First-principles data

| Formula | Symmetry | Method | Result |
|---|---|---|---|
| SnZr | No. 225 | r2SCAN meta-GGA | volume of the conventional unit cell (Z = 4) 199.4 Å³ |
| ordered MgYRh2Sn0.5Si1.5 | No. 1 | r2SCAN meta-GGA | volume of the conventional unit cell 211.2 Å³; number of atoms in the cell 12; volume per atom 17.60 Å³ |
| Al3InP4 | No. 25 | GFN1-xTB (tight binding) | volume of the unit cell 181.3 Å³; number of formula units Z 1 |
| Co4FeW | No. 216 | DFT (PBEsol) | unit cell volume 267.9 Å³; number of formula units Z 4 |
| MnMoSi | No. 63 | r2SCAN meta-GGA | volume of the unit cell (24 atoms) 305.5 Å³; volume per atom 12.73 Å³ |
| TbH3 | No. 51 | r2SCAN meta-GGA | unit cell volume (16 atoms) 140.5 Å³ |
| CsCl-type H4NF | - | HSE06 hybrid DFT | unit-cell volume 35.59 Å³; number of atoms in the cell 6; volume per atom 5.932 Å³ |
| Ca2HFCl2 | No. 115 | r2SCAN meta-GGA | unit cell volume (Z = 1) 101.6 Å³ |
| In4N3 | No. 115 | r2SCAN+rVV10 | unit cell volume (21 atoms) 357.8 Å³; volume per atom 17.04 Å³ |
| MoW2 | No. 65 | vdW-DF3-opt2 | cell volume V 189.1 Å³; number of atoms in the cell 12 |
| CuIrRu8Ni6 | C2/m | HSE06 hybrid DFT | volume of the unit cell (32 atoms) 394.6 Å³ |
| wurtzite MgO | - | rigid-ion Morse (force field) | unit cell volume 48.24 Å³; number of formula units Z 2 |
| GaInS2 | R3m | PET-OMAD-S (machine-learned potential) | cell volume (hexagonal axes) 253.6 Å³; number of formula units Z 3; volume per atom 21.13 Å³ |
| PbSbS2F | C2/m | HSE06+D3 | volume of the unit cell 440.4 Å³; number of formula units Z 4 |
| In2CdAg3Pd3Pt3 | No. 35 | PET-OMat-S (machine-learned potential) | volume of the unit cell 411.6 Å³; number of atoms in the cell 24; volume per atom 17.15 Å³ |
| Sc2ZrN2 | R-3m | rVV10 | unit cell volume (hexagonal axes, 15 atoms) 220.3 Å³; volume per atom 14.69 Å³ |
| ferroelectric perovskite TiCdO3 | No. 33 | DFT (PBEsol) | volume of the conventional unit cell (Z = 4) 219.6 Å³ |
| Pt3Ti3Ge2C | No. 119 | DFT-LDA | unit cell volume 286.9 Å³; number of formula units Z 2 |
| RhFe4La2B4 | No. 69 | MACE-MPA-0 (machine-learned potential) | conventional cell volume 566.6 Å³; number of atoms in the cell 44; volume per atom 12.88 Å³ |
| LiNiPd2 | P4/mmm | DFT (PBEsol) | unit cell volume 50.12 Å³; number of formula units Z 1; volume per atom 12.53 Å³ |
| BaAlSi | P-6m2 | r2SCAN+D3(BJ) | unit cell volume (3 atoms) 82.75 Å³ |
| Al2B2SbAs3 | No. 8 | r2SCAN meta-GGA | volume of the conventional unit cell 310.9 Å³; number of atoms in the cell 16 |
| LuLiTe2 | No. 113 | r2SCAN+rVV10 | unit-cell volume (Z = 2) 226.7 Å³ |
| BiBaN3 | No. 221 | DFT (PBEsol) | cell volume V (Z = 1) 82.73 Å³; volume per atom 16.55 Å³ |
| BeZnSe2 | P-4m2 | DFT (PBEsol) | cell volume V (Z = 1) 78.01 Å³ |
| AgZn5 | No. 123 | PET-OMat-S (machine-learned potential) | unit cell volume (Z = 1) 93.18 Å³ |
| SiC | P-6m2 | DFT (PBE) | unit cell volume 44.32 Å³; number of atoms in the cell 4 |
| AuYAs2 | No. 129 | SevenNet-0 (machine-learned potential) | volume of the conventional unit cell 165.5 Å³; number of atoms in the cell 8 |
| AlCuAg2 | No. 123 | DFT (PBEsol) | unit-cell volume 59.36 Å³; number of formula units Z 1 |
| Ga4Mo2Zr3 | No. 193 | r2SCAN meta-GGA | unit-cell volume (Z = 2) 310.9 Å³ |
| Zn2SiO4 phase II | - | r2SCAN meta-GGA | unit cell volume 317.5 Å³; number of formula units Z 4 |
| V2FeNiO8 | No. 1 | r2SCAN+U | conventional cell volume 136.6 Å³; number of formula units Z 1 |